Task: estimate the r²SCAN result for the complex formed by Al on the Si site and Hf on the Si site in beta-silicon nitride (remark: some electrons of Al_Si–Hf_Si(-3) may be the host's own; some electrons of Hf_Si(-2) may be the host's own).
Answer: binding energy of the complex (Al_Si⁻¹ + Hf_Si⁻² -> (Al_Si–Hf_Si)⁻³, positive means attraction) -0.83 eV

Task: estimate the HSE result for the complex formed by Ca on the Ga site and a N vacancy in wurtzite gallium nitride.
Answer: binding energy of the complex (Fermi energy at the valence band edge, positive means attraction) 1.80 eV, binding energy of the complex (Fermi energy at mid-gap, positive means attraction) 1.38 eV, binding energy of the complex (Fermi energy at the conduction band edge, positive means attraction) 1.27 eV and binding energy of the complex (neutral pair from neutral constituents, positive means attraction) 3.98 eV

Q: What does r²SCAN give for the complex formed by S on the O site and an O vacancy in α-quartz silica?
A: The binding energy of the complex (S_O⁰ + V_O⁰ -> (S_O–V_O)⁰, positive means attraction) is 0.43 eV and the binding energy of the complex (S_O⁰ + V_O⁻¹ -> (S_O–V_O)⁻¹, positive means attraction) is 0.62 eV.

Q: What does HSE give for Al on Si's site next to C on Si's site in 4H-SiC (P63mc)?
A: The binding energy of the complex (Al_Si⁰ + C_Si⁰ -> (Al_Si–C_Si)⁰, positive means attraction) is 0.23 eV and the binding energy of the complex (Al_Si⁻¹ + C_Si⁰ -> (Al_Si–C_Si)⁻¹, positive means attraction) is 0.00 eV.